Crystal; Space group; Method; Electronic DOS at the Fermi energy [per eV per atom]
Sn3Sb2Te; Fddd, #70; r2SCAN+rVV10; 0.46